First-principles data

We ran r²SCAN+rVV10 on laitakarite (Bi4Se3) and found that its G-modulus is 20.3 GPa, its Young's modulus is 51.8 GPa, its ν is 0.27, its D_calc is 8.30 g cm⁻³, its bulk modulus is 35.6 GPa and its universal anisotropy factor AU is 2.1.

When BeCdS2 in Pna2_1 is calculated with PBEsol, the G-modulus is 34 GPa and the Young's modulus is 88 GPa.